Simulation summary

| Formula | Method | γs [J/m2] | Work function Φ [eV] |
|---|---|---|---|
| D019 Co3Pt | r2SCAN, for its lowest face | 2.09 | 4.96 |